Computed values

Q: What does r2SCAN give for Al2GaSb3 (space group P3m1, #156)?
A: The volume of the unit cell is 176.0 Å³ and the number of formula units Z is 1.

Q: What does r2SCAN give for Tl2O (space group P-3m1, #164)?
A: The volume of the conventional unit cell is 71.94 Å³ and the number of atoms in the cell is 3.